Computed values

* LiZn2GaAl (space group I-4m2): DFT-r2SCAN lowest optical phonon frequency at Γ (imaginary shown as negative) 100.2 cm^-1
* glassy Si0.81La0.19O1.48N0.28: r2SCAN+rVV10 (remark: a learned potential made the glass; this method failed its lab check; its conductivities tend to be low) Allen–Feldman thermal conductivity κAF at T = 600 K 0.934 W/(m·K)